Calculated properties

Within r²SCAN, La2ScPt4Al3 (P-4m2) is found to have an absorption cross section per unit volume of a small sphere in water from 400 to 700 nm of 22 μm²/μm³ and an absorption cross section per unit volume of a small sphere in water from 700 to 1350 nm of 7.0 μm²/μm³.
PdSrBa (Imma, orthorhombic) was studied in r²SCAN, where its absorption cross section per unit volume of a small sphere in water from 400 to 700 nm equals 39 μm²/μm³ and its absorption cross section per unit volume of a small sphere in water from 700 to 1350 nm equals 9.0 μm²/μm³.
Within r²SCAN, Zn2Mg5La (Immm, orthorhombic) is found to have an absorption cross section per unit volume of a small sphere in water from 400 to 700 nm of 16 μm²/μm³ and an absorption cross section per unit volume of a small sphere in water from 700 to 1350 nm of 4.0 μm²/μm³.
Within r²SCAN, Sn3TlSr4 (Pmm2, orthorhombic) is found to have an absorption cross section per unit volume of a small sphere in water from 400 to 700 nm of 14 μm²/μm³ and an absorption cross section per unit volume of a small sphere in water from 700 to 1350 nm of 5.4 μm²/μm³.
Within r²SCAN, Au4Sn2BiSb (I4/mmm) is found to have an absorption cross section per unit volume of a small sphere in water from 400 to 700 nm of 6.3 μm²/μm³ and an absorption cross section per unit volume of a small sphere in water from 700 to 1350 nm of 1.8 μm²/μm³.
Within r²SCAN, NbFe4Au (F-43m) is found to have an absorption cross section per unit volume of a small sphere in water from 400 to 700 nm of 13 μm²/μm³ and an absorption cross section per unit volume of a small sphere in water from 700 to 1350 nm of 3.8 μm²/μm³.
Within r²SCAN, Ni2CoSc3 (P4/mmm, tetragonal) is found to have an absorption cross section per unit volume of a small sphere in water from 400 to 700 nm of 17 μm²/μm³ and an absorption cross section per unit volume of a small sphere in water from 700 to 1350 nm of 9.1 μm²/μm³.
InSc2N (P63/mmc, hexagonal) was studied in r²SCAN, where its absorption cross section per unit volume of a small sphere in water from 400 to 700 nm equals 22 μm²/μm³ and its absorption cross section per unit volume of a small sphere in water from 700 to 1350 nm equals 6.4 μm²/μm³.